{"compound": "AgIn5S8", "space_group": "F-43m, No. 216", "system": "manganese at the indium position (Mn_{In}), Wyckoff 16e, x = 0.63, y = 0.63, z = 0.63", "method": "r2SCAN with HSE06 band edges", "ZPL position for hole capture by a center of charge 0 [eV]": 0.73}
{"compound": "HgGaSeBr", "space_group": "P3m1", "method": "r2SCAN+rVV10", "band center ε_4p − E_VBM of occupied Se states [eV]": -3.47, "Br 4p orbital occupancy per atom": 5.3, "band center ε_4p − E_VBM of occupied Br states [eV]": -2.48}
{"compound": "Pb7Bi4Se13", "space_group": "C2/m, No. 12", "method": "r2SCAN+rVV10", "NN Bi–Se separation [angstrom]": 2.77, "NN Pb–Se separation [angstrom]": 2.89}
{"compound": "CuGaSeS", "space_group": "Cc, No. 9", "method": "r2SCAN meta-GGA", "Fröhlich coupling constant α for electrons": 0.193, "polaron binding energy E_pol (electron) [meV]": 6.8, "electron polaron mass [m0]": 0.13, "αh": 0.397, "polaronic binding energy of a hole [meV]": 14, "effective LO phonon energy ħω_LO [meV]": 35}
{"compound": "Ba3MgNb2O9", "space_group": "P-3m1, No. 164", "method": "r2SCAN meta-GGA", "fixed-lattice el-ph contribution to dE_g/dT at 300 K [meV/K]": -0.42, "explicit (electron-phonon) part of the zero-point shift of Eg [meV]": -460, "electron-phonon renormalization of the band gap at 300 K (fixed lattice) [meV]": -514}
{"compound": "NbVW2", "space_group": "F-43m, No. 216", "method": "r2SCAN meta-GGA", "unscreened Drude ħω_p [eV]": 7.45, "energy of the lowest plasmon mode [eV]": 15.40, "percentage of solar radiation absorbed by an opaque slab [%]": 35, "VLT (10 nm film) [%]": 18, "interband ε2 averaged over 800–2500 nm": 28}
{"compound": "TaWS2Se2", "space_group": "Pm", "method": "rev-vdW-DF2", "cell volume per atom [A^3/atom]": 20.0}
{"compound": "Hf2Mo3N6", "space_group": "P6_3/mcm, No. 193", "system": "(11-20) slab", "method": "r2SCAN meta-GGA", "surface energy σ [J/m^2]": 1.82}
{"compound": "KHfS2F", "space_group": "P2_1/m, No. 11", "system": "vacancy on the hafnium sublattice (V_{Hf}), Δμ at the growth limit of lowest defect ΔHf", "method": "r2SCAN with HSE06 band edges", "ΔEf(q = +3) with the Fermi energy at the VBM [eV]": 0.39, "ΔEf(q = +2) with the Fermi energy at the VBM [eV]": 0.44, "ΔEf(q = -1) with the Fermi energy at the VBM [eV]": 6.08, "ΔEf(q = -2) with the Fermi energy at the VBM [eV]": 7.46, "ΔEf(q = -3) with the Fermi energy at the VBM [eV]": 10.11}
{"compound": "CoSi2", "space_group": "I4/mcm, No. 140", "method": "r2SCAN+rVV10", "calculated Eg [eV]": 0.00}
{"compound": "LaMgGa2Al2", "space_group": "P-3m1, No. 164", "method": "r2SCAN meta-GGA", "elastic shear modulus [GPa]": 33.5, "E [GPa]": 86.4, "Poisson's coefficient ν": 0.29, "mass density [g/cm^3]": 4.78, "bulk modulus [GPa]": 68.3, "universal anisotropy": 2.5}
{"compound": "ScAg2Zn", "space_group": "P4mm, No. 99", "system": "(110) slab, 7.0-Å-thick slab", "method": "HSE06 hybrid DFT", "remark": "doubtful: it includes the strain energy of another functional's geometry", "surface energy σ [J/m^2]": 1.02}